compound & symmetry & case & method & remark & result \\
\hline
CuAu$_2$InO$_6$ & C2/c & electrons in the conduction band & r²SCAN + SOC & The undoped crystal's own electrons and holes change the coefficient by 10 μV/K or more up to 10¹⁸ per cm³ at 600 K and up to 10²⁰ at 900 K, and the second set's often at heavier doping and lower temperature too. Those values hang on the gap, and on giving electrons and holes the same relaxation time. r2SCAN usually makes a gap too narrow. HSE06 gives these bands a gap of 1.81 eV & Seebeck coefficient at 900 K and a carrier concentration of 1e+18 cm⁻³ -168 uV/K; Seebeck coefficient at 900 K and a carrier concentration of 1e+19 cm⁻³ -255 uV/K; Seebeck coefficient at 900 K and a carrier concentration of 1e+20 cm⁻³ -346 uV/K; Seebeck coefficient at 900 K and a carrier concentration of 1e+21 cm⁻³ -163 uV/K \\
Ag2Mo3Te3O16 & C2 & electrons & HSE06 + SOC & - & Seebeck coefficient at 900 K and a carrier concentration of 1e+18 cm⁻³ -731 uV/K; Seebeck coefficient at 900 K and a carrier concentration of 1e+19 cm⁻³ -532 uV/K; Seebeck coefficient at 900 K and a carrier concentration of 1e+20 cm⁻³ -335 uV/K; Seebeck coefficient at 900 K and a carrier concentration of 1e+21 cm⁻³ -143 uV/K \\
Bi$_3$AsS$_3$ & P2$_1$/m & electrons in the conduction band & HSE06 + SOC & - & Seebeck coefficient at 900 K and a carrier concentration of 1e+18 cm⁻³ 6 uV/K; Seebeck coefficient at 900 K and a carrier concentration of 1e+19 cm⁻³ -25 uV/K; Seebeck coefficient at 900 K and a carrier concentration of 1e+20 cm⁻³ -135 uV/K \\
RbCuO & I4/mmm & p-type transport & r²SCAN + SOC & The undoped crystal's own electrons and holes change the coefficient by 10 μV/K or more up to 10¹⁸ per cm³ at 900 K, and the second set's often at heavier doping and lower temperature too. Those values hang on the gap, and on giving electrons and holes the same relaxation time. r2SCAN usually makes a gap too narrow; The holes are so heavy that they may hop rather than move in bands, which the calculation assumes & Seebeck coefficient at 900 K and a carrier concentration of 1e+18 cm⁻³ 716 uV/K; Seebeck coefficient at 900 K and a carrier concentration of 1e+19 cm⁻³ 574 uV/K; Seebeck coefficient at 900 K and a carrier concentration of 1e+20 cm⁻³ 376 uV/K; Seebeck coefficient at 900 K and a carrier concentration of 1e+21 cm⁻³ 170 uV/K \\
BeGeN$_2$ & Pna2$_1$ & electrons in the conduction band & HSE06 + SOC & - & Seebeck coefficient at 900 K and a carrier concentration of 1e+18 cm⁻³ -512 uV/K; Seebeck coefficient at 900 K and a carrier concentration of 1e+19 cm⁻³ -316 uV/K; Seebeck coefficient at 900 K and a carrier concentration of 1e+20 cm⁻³ -142 uV/K \\
beta-AuSe & C2/m & holes & r²SCAN + SOC & The undoped crystal's own electrons and holes change the coefficient by 10 μV/K or more up to 10²⁰ per cm³ at 300 K, up to 10²⁰ at 600 K and up to 10²⁰ at 900 K, and the second set's often at heavier doping and lower temperature too. Those values, of which some even have their sign reversed, hang on the overlap, and on giving electrons and holes the same relaxation time. r2SCAN can close a real gap. HSE06 gives these bands a gap of 0.15 eV & Seebeck coefficient at 900 K and a carrier concentration of 1e+18 cm⁻³ -33 uV/K; Seebeck coefficient at 900 K and a carrier concentration of 1e+19 cm⁻³ -29 uV/K; Seebeck coefficient at 900 K and a carrier concentration of 1e+20 cm⁻³ 12 uV/K; Seebeck coefficient at 900 K and a carrier concentration of 1e+21 cm⁻³ 95 uV/K \\
MgAs$_2$ & I4$_1$22 & electrons in the conduction band & HSE06 + SOC & - & Seebeck coefficient at 900 K and a carrier concentration of 1e+18 cm⁻³ -467 uV/K; Seebeck coefficient at 900 K and a carrier concentration of 1e+19 cm⁻³ -283 uV/K; Seebeck coefficient at 900 K and a carrier concentration of 1e+20 cm⁻³ -172 uV/K \\
AgGa(SO$_4$)$_2$ & C2/m & p-type transport & HSE06 + SOC & The holes are so heavy that they may hop rather than move in bands, which the calculation assumes & Seebeck coefficient at 900 K and a carrier concentration of 1e+18 cm⁻³ 826 uV/K; Seebeck coefficient at 900 K and a carrier concentration of 1e+19 cm⁻³ 628 uV/K; Seebeck coefficient at 900 K and a carrier concentration of 1e+20 cm⁻³ 429 uV/K; Seebeck coefficient at 900 K and a carrier concentration of 1e+21 cm⁻³ 228 uV/K \\
TmAuGe & P6$_3$mc & electrons in the conduction band & r²SCAN + SOC & The undoped crystal's own electrons and holes change the coefficient by 10 μV/K or more up to 10²¹ per cm³ at 300 K, up to 10²¹ at 600 K and up to 10²¹ at 900 K, and the second set's often at heavier doping and lower temperature too. Those values hang on the overlap, and on giving electrons and holes the same relaxation time. r2SCAN can close a real gap & Seebeck coefficient at 900 K and a carrier concentration of 1e+18 cm⁻³ -30 uV/K; Seebeck coefficient at 900 K and a carrier concentration of 1e+19 cm⁻³ -32 uV/K; Seebeck coefficient at 900 K and a carrier concentration of 1e+20 cm⁻³ -44 uV/K; Seebeck coefficient at 900 K and a carrier concentration of 1e+21 cm⁻³ -96 uV/K \\
CaZrO$_3$ & R3c & electrons in the conduction band & r²SCAN + SOC & - & Seebeck coefficient at 900 K and a carrier concentration of 1e+18 cm⁻³ -814 uV/K; Seebeck coefficient at 900 K and a carrier concentration of 1e+19 cm⁻³ -616 uV/K; Seebeck coefficient at 900 K and a carrier concentration of 1e+20 cm⁻³ -418 uV/K; Seebeck coefficient at 900 K and a carrier concentration of 1e+21 cm⁻³ -228 uV/K \\
BaCaAs2O7 & P-1 & electrons & HSE06 + SOC & - & Seebeck coefficient at 900 K and a carrier concentration of 1e+18 cm⁻³ -544 uV/K; Seebeck coefficient at 900 K and a carrier concentration of 1e+19 cm⁻³ -347 uV/K; Seebeck coefficient at 900 K and a carrier concentration of 1e+20 cm⁻³ -164 uV/K \\
PtSiSb & Pbca & electrons & HSE06 + SOC & - & Seebeck coefficient at 900 K and a carrier concentration of 1e+18 cm⁻³ 118 uV/K; Seebeck coefficient at 900 K and a carrier concentration of 1e+19 cm⁻³ -12 uV/K; Seebeck coefficient at 900 K and a carrier concentration of 1e+20 cm⁻³ -220 uV/K; Seebeck coefficient at 900 K and a carrier concentration of 1e+21 cm⁻³ -112 uV/K \\
Na$_2$MgAlF$_7$ & Imma & p-type transport & HSE06 + SOC & The holes are so heavy that they may hop rather than move in bands, which the calculation assumes & Seebeck coefficient at 900 K and a carrier concentration of 1e+18 cm⁻³ 892 uV/K; Seebeck coefficient at 900 K and a carrier concentration of 1e+19 cm⁻³ 694 uV/K; Seebeck coefficient at 900 K and a carrier concentration of 1e+20 cm⁻³ 495 uV/K; Seebeck coefficient at 900 K and a carrier concentration of 1e+21 cm⁻³ 298 uV/K \\
Sr$_2$SnS$_3$ & Immm & p-type transport & HSE06 + SOC & - & Seebeck coefficient at 900 K and a carrier concentration of 1e+18 cm⁻³ 711 uV/K; Seebeck coefficient at 900 K and a carrier concentration of 1e+19 cm⁻³ 513 uV/K; Seebeck coefficient at 900 K and a carrier concentration of 1e+20 cm⁻³ 314 uV/K; Seebeck coefficient at 900 K and a carrier concentration of 1e+21 cm⁻³ 108 uV/K \\
Zn2SnGeN4 & I-4 & holes & r²SCAN + SOC & The undoped crystal's own electrons and holes change the coefficient by 10 μV/K or more up to 10¹⁸ per cm³ at 900 K, and the second set's often at heavier doping and lower temperature too. Those values hang on the gap, and on giving electrons and holes the same relaxation time. r2SCAN usually makes a gap too narrow. HSE06 gives these bands a gap of 2.03 eV & Seebeck coefficient at 900 K and a carrier concentration of 1e+18 cm⁻³ 772 uV/K; Seebeck coefficient at 900 K and a carrier concentration of 1e+19 cm⁻³ 602 uV/K; Seebeck coefficient at 900 K and a carrier concentration of 1e+20 cm⁻³ 404 uV/K; Seebeck coefficient at 900 K and a carrier concentration of 1e+21 cm⁻³ 212 uV/K \\
HgGeSe & P3m1 & electrons in the conduction band & HSE06 + SOC & - & Seebeck coefficient at 900 K and a carrier concentration of 1e+18 cm⁻³ -58 uV/K; Seebeck coefficient at 900 K and a carrier concentration of 1e+19 cm⁻³ -106 uV/K; Seebeck coefficient at 900 K and a carrier concentration of 1e+20 cm⁻³ -183 uV/K; Seebeck coefficient at 900 K and a carrier concentration of 1e+21 cm⁻³ -79 uV/K \\
Ca3Si3O8(OH)2 & P-1 & holes & r²SCAN + SOC & The holes are so heavy that they may hop rather than move in bands, which the calculation assumes & Seebeck coefficient at 900 K and a carrier concentration of 1e+18 cm⁻³ 771 uV/K; Seebeck coefficient at 900 K and a carrier concentration of 1e+19 cm⁻³ 573 uV/K; Seebeck coefficient at 900 K and a carrier concentration of 1e+20 cm⁻³ 375 uV/K; Seebeck coefficient at 900 K and a carrier concentration of 1e+21 cm⁻³ 179 uV/K \\
LaAlWO$_6$ & P312 & p-type transport & HSE06 + SOC & - & Seebeck coefficient at 900 K and a carrier concentration of 1e+18 cm⁻³ 868 uV/K; Seebeck coefficient at 900 K and a carrier concentration of 1e+19 cm⁻³ 669 uV/K; Seebeck coefficient at 900 K and a carrier concentration of 1e+20 cm⁻³ 471 uV/K; Seebeck coefficient at 900 K and a carrier concentration of 1e+21 cm⁻³ 277 uV/K \\
Ag$_2$CdSiTe$_2$Se$_2$ & Fmm2 & electrons in the conduction band & HSE06 + SOC & - & Seebeck coefficient at 900 K and a carrier concentration of 1e+18 cm⁻³ -392 uV/K; Seebeck coefficient at 900 K and a carrier concentration of 1e+19 cm⁻³ -215 uV/K; Seebeck coefficient at 900 K and a carrier concentration of 1e+20 cm⁻³ -110 uV/K \\
TiSn$_3$O$_8$ & Immm & electrons in the conduction band & HSE06 + SOC & - & Seebeck coefficient at 900 K and a carrier concentration of 1e+18 cm⁻³ -700 uV/K; Seebeck coefficient at 900 K and a carrier concentration of 1e+19 cm⁻³ -502 uV/K; Seebeck coefficient at 900 K and a carrier concentration of 1e+20 cm⁻³ -307 uV/K; Seebeck coefficient at 900 K and a carrier concentration of 1e+21 cm⁻³ -134 uV/K \\
3R-Ta$_2$CS$_2$ & - & electrons in the conduction band & r²SCAN + SOC & The undoped crystal's own electrons and holes change the coefficient by 10 μV/K or more up to 10²¹ per cm³ at 300 K, up to 10²¹ at 600 K and up to 10²¹ at 900 K, and the second set's often at heavier doping and lower temperature too. Those values hang on the overlap, and on giving electrons and holes the same relaxation time. r2SCAN can close a real gap & Seebeck coefficient at 900 K and a carrier concentration of 1e+18 cm⁻³ -22 uV/K; Seebeck coefficient at 900 K and a carrier concentration of 1e+19 cm⁻³ -22 uV/K; Seebeck coefficient at 900 K and a carrier concentration of 1e+20 cm⁻³ -22 uV/K; Seebeck coefficient at 900 K and a carrier concentration of 1e+21 cm⁻³ -19 uV/K \\
Tl2Se3 & C2/c & holes & r²SCAN + SOC & The undoped crystal's own electrons and holes change the coefficient by 10 μV/K or more up to 10¹⁸ per cm³ at 600 K and up to 10¹⁹ at 900 K, and the second set's often at heavier doping and lower temperature too. Those values, of which some even have their sign reversed, hang on the gap, and on giving electrons and holes the same relaxation time. r2SCAN usually makes a gap too narrow. HSE06 gives these bands a gap of 0.97 eV & Seebeck coefficient at 900 K and a carrier concentration of 1e+18 cm⁻³ -241 uV/K; Seebeck coefficient at 900 K and a carrier concentration of 1e+19 cm⁻³ 413 uV/K; Seebeck coefficient at 900 K and a carrier concentration of 1e+20 cm⁻³ 362 uV/K; Seebeck coefficient at 900 K and a carrier concentration of 1e+21 cm⁻³ 185 uV/K \\
Ba$_3$Y$_2$O$_6$ & I4/mmm & electrons in the conduction band & HSE06 + SOC & - & Seebeck coefficient at 900 K and a carrier concentration of 1e+18 cm⁻³ -651 uV/K; Seebeck coefficient at 900 K and a carrier concentration of 1e+19 cm⁻³ -453 uV/K; Seebeck coefficient at 900 K and a carrier concentration of 1e+20 cm⁻³ -255 uV/K; Seebeck coefficient at 900 K and a carrier concentration of 1e+21 cm⁻³ -78 uV/K \\
Zn$_2$P$_2$Se$_6$ & R$\bar{3}$ & p-type transport & r²SCAN + SOC & - & Seebeck coefficient at 900 K and a carrier concentration of 1e+18 cm⁻³ 706 uV/K; Seebeck coefficient at 900 K and a carrier concentration of 1e+19 cm⁻³ 508 uV/K; Seebeck coefficient at 900 K and a carrier concentration of 1e+20 cm⁻³ 310 uV/K; Seebeck coefficient at 900 K and a carrier concentration of 1e+21 cm⁻³ 124 uV/K \\